Simulation summary

La<sub>2</sub>In<sub>3</sub>Sn in Pmm2, no. 25
functional: DFT (r2SCAN)
volume: 29.4 Å³ per atom